First-principles data

At the r2SCAN level, KLi2P2 (I4/mmm) shows a unit cell volume (Z = 2) of 194.5 Å³ and a volume per atom of 19.45 Å³. At the SevenNet-l3i5 (machine-learned potential) level, Ru2BiTiO6 (R3) (remark: doubtful: it relaxed to a cell whose proportions differ from the given one's by over 8%) shows a cell volume V (hexagonal axes, Z = 3) of 356.2 Å³. At the PBEsol level, Ta8BC3 (P422) shows a volume of the conventional unit cell (12 atoms) of 154.3 Å³. According to PBE, TaLaSn2O6 (C2/m) has a volume of the unit cell (20 atoms) of 319.8 Å³. At the CHGNet 0.3.0+D3(BJ) (machine-learned potential) level, In4Te2SeS (P3m1) (remark: doubtful: it relaxed to a cell whose proportions differ from the given one's by over 8%) shows a volume of the unit cell (8 atoms) of 247.9 Å³. At the r2SCAN level, IrV6Si (Pm-3) shows a volume of the conventional unit cell (8 atoms) of 105.1 Å³. At the PBEsol level, SnSi2O6 (C2) shows a cell volume of 254.7 Å³ and a number of atoms in the cell of 18. At the r2SCAN0 level, Ag3Ba4Ge20 (Pm-3n) shows a unit cell volume (54 atoms) of 1271 Å³. At the PBE level, Al3In3As2Sb4 (Cm) shows a unit cell volume of 740.6 Å³ and a number of atoms in the cell of 24. At the r2SCAN level, Hf2CBi (R-3m) shows a volume of the conventional unit cell (hexagonal axes, 12 atoms) of 220.4 Å³. At the MACE-MPA-0+D3(BJ) (machine-learned potential) level, Sc3SbGa4O12 (P2) shows a unit cell volume of 242.4 Å³ and a number of atoms in the cell of 20. According to r2SCAN+U, Ti2Ba4O5Cl4 (P4/mmm) has a unit cell volume of 297.0 Å³ and a number of formula units Z of 1. At the vdW-DF-C09 level, SnHgCuNaSe4 (I-4) shows a unit cell volume (16 atoms) of 439.9 Å³. According to r2SCAN, Sr32Se31 (Pm-3m) has a unit cell volume (Z = 1) of 1973 Å³. According to r2SCAN+rVV10, V4AgTe8 (R-3m) has a conventional cell volume (hexagonal axes, 39 atoms) of 1037 Å³. According to RPBE, rock-salt sodium fluoride (Fm-3m) has a volume of the conventional unit cell (8 atoms) of 112.8 Å³ and a volume per atom of 14.10 Å³. At the PBE0 level, barium zinc oxysulfide (Cmcm) shows a unit cell volume (Z = 4) of 313.0 Å³. According to r2SCAN+rVV10, MnHoPS (P3m1) has a cell volume V of 172.7 Å³ and a number of formula units Z of 2. At the r2SCAN level, AlZn3Ca (I4mm) shows a conventional cell volume (Z = 2) of 190.7 Å³. According to rVV10, Sc2O2ClBr (Pmm2) has a volume of the unit cell of 117.5 Å³ and a number of formula units Z of 1. According to MACE-MPA-0 (machine-learned potential), PdBa2H4 (I4/mmm) has a cell volume V of 251.3 Å³, a number of atoms in the cell of 14 and a volume per atom of 17.95 Å³. At the HSE06 level, UCuGa (P-62m) (remark: doubtful: it relaxed to a cell whose proportions differ from the given one's by over 8%) shows a volume of the unit cell (Z = 3) of 170.7 Å³. According to r2SCAN, Pd2Cd (Fd-3m) has a unit cell volume of 412.9 Å³ and a number of atoms in the cell of 24. At the PBEsol level, ZnPtSc2 (Fm-3m) shows a unit cell volume (16 atoms) of 280.5 Å³. According to PBE, reidite (zirconium silicate) has a unit cell volume of 241.7 Å³ and a number of atoms in the cell of 24. According to r2SCAN+rVV10, Ge4SbTe4 (P3m1) has a unit-cell volume (Z = 2) of 497.0 Å³. According to r2SCAN+rVV10, BiBaSb (Cmcm) has a cell volume of 430.1 Å³ and a number of formula units Z of 4. According to r2SCAN+rVV10, CoAlTe3 (R3m) has a cell volume (hexagonal axes) of 395.4 Å³, a number of formula units Z of 3 and a volume per atom of 26.36 Å³. According to r2SCAN+rVV10, palladium(II) chloride (P42/nmc) has a unit cell volume (Z = 2) of 137.6 Å³. According to vdW-DF-C09, SnCu2ZnO4 (P4mm) has a volume of the unit cell (8 atoms) of 100.8 Å³ and a volume per atom of 12.60 Å³. According to r2SCAN, Al2Ni3Ta (P4/mmm) has a unit cell volume (Z = 1) of 74.88 Å³. According to r2SCAN, GaAl3N4 (P63mc) has a unit cell volume of 170.3 Å³ and a number of formula units Z of 2.